triclinic C8H7CoN3OS2 in P-1, No. 2
functional: r²SCAN+rVV10
ΔE to next VB (same spin): 0.06 eV